formula & space group & theory & remark & result \\
\hline
Pt$_{8}$Ni$_{2}$ZnHg intermetallic & I4/mmm, #139 & WC & another spin order may be lower & net magnetic moment 2.86 μB per formula unit \\
WSiO$_{5}$ & Cc, #9 & r2SCAN+U & - & total magnetic moment 0.00 μB/formula unit \\
La2Ni2Te & P63/mmc & r2SCAN+rVV10 & - & net magnetic moment 0.00 μB per formula unit \\
zirconium niobium nitride (ZrNbN$_{2}$) & R$\bar{3}$m, #166 & PBE & - & magnetic moment per formula unit 0.00 μB \\
RhTeI & P3m1, #156 & r2SCAN+rVV10 & - & total spin moment 0.00 μB per formula unit \\
calcium palladium oxide (Ca$_{4}$PdO$_{5}$) & I4/m, #87 & r2SCAN+rVV10 & - & magnetic moment per formula unit 0.00 μB \\
cobalt barium iodide (CoBa$_{2}$I$_{6}$) & C2/m, #12 & PBEsol & another spin order may be lower & total spin moment 3.00 μB per formula unit \\
Au$_{7}$Zn intermetallic & C2/m, #12 & r2SCAN+rVV10 & - & magnetic moment per formula unit 0.00 μB \\
La9Ni2Sb3As6 & P-3m1 & r²SCAN & - & net moment 0.00 μB/formula unit \\
ZrFeAl$_{5}$ intermetallic & P4/mmm, #123 & r²SCAN & - & net moment 0.00 μB/formula unit \\
Y2MgCo5Ni4 & R3m & r²SCAN & the magnetic order is undecided & M$_{tot}$ 8.59 μB per formula unit \\
CoPtCu6 & P-6m2 & PBE & another spin order may be lower & total magnetic moment 1.47 μB/formula unit \\
Fe5Pt4Mn & P4/mmm & LDA & doubtful; another spin order may be lower & total spin moment 12.25 μB/formula unit \\
PbTaO4 & C2/c & r2SCAN+rVV10 & - & total magnetic moment 0.00 μB/formula unit \\
scandium gallium vanadium oxide (Sc$_{2}$GaVO$_{6}$) & R3, #146 & r2SCAN+U & - & magnetic moment per formula unit 0.00 μB \\
lithium aluminum titanium oxide (LiAlTiO$_{4}$) & Imma, #74 & r²SCAN & - & total spin moment per formula unit 0.00 μB \\
silver tantalum selenide (Ag$_{2}$Ta$_{2}$Se$_{5}$) & R$\bar{3}$m, #166 & r2SCAN+rVV10 & - & magnetic moment 0.00 μB per formula unit \\
FeOI & P2/c, #13 & r2SCAN+rVV10 & - & total spin moment 0.00 μB per formula unit \\
radium zinc silicide (RaZn$_{2}$Si$_{2}$) & I4/mmm, #139 & r²SCAN & - & total magnetic moment per formula unit 0.00 μB \\
cesium tetrafluoroargentate(III) & I4/mcm, #140 & r2SCANh & - & net moment 0.00 μB/formula unit \\
Mn$_{3}$Pt intermetallic & Pm$\bar{3}$m, #221 & r²SCAN & - & magnetic moment 9.45 μB per formula unit \\
LiAcSb2Se & P4/nmm & r2SCAN+rVV10 & - & total spin moment 0.00 μB/formula unit \\
KOsF6 & R-3 & HSE06 & other calculations of this phase find no net moment & total magnetization per formula unit 3.00 Bohr magnetons \\
titanium thallium boride (Ti$_{7}$Tl$_{2}$B$_{12}$) & P$\bar{6}$m2, #187 & r²SCAN & - & total spin moment 0.00 μB/formula unit \\
K2CoAs2O7 & P-421m & PBE+U & - & total magnetic moment 0.00 μB/formula unit \\
rubidium manganese fluoride (RbMn$_{2}$F$_{6}$) & R$\bar{3}$m, #166 & r2SCAN+U & - & total magnetic moment per formula unit 9.0 μB \\
barium mercury oxide (BaHgO$_{2}$) & R$\bar{3}$m, #166 & r2SCAN+rVV10 & - & magnetic moment per formula unit 0.00 μB \\
Sr$_{3}$Pt$_{2}$ intermetallic & R$\bar{3}$, #148 & r²SCAN & - & total spin moment 0.00 μB per formula unit \\
indium tantalum sulfide (InTa$_{2}$S$_{4}$) & Cm, #8 & r²SCAN & - & total magnetic moment 0.00 μB/formula unit \\
zinc manganese chloride (ZnMnCl$_{4}$) & Cmcm, #63 & r2SCAN+U+rVV10 & - & net moment per formula unit 0.00 μB \\
Cu5FeAl2Cr2O10 & C2/m & r2SCAN+U & the magnetic order is undecided & magnetic moment per formula unit 1.0 μB \\
sodium copper aluminum arsenide (Na$_{2}$CuAlAs$_{2}$) & Pccm, #49 & r²SCAN & - & total magnetization per formula unit 0.00 Bohr magnetons \\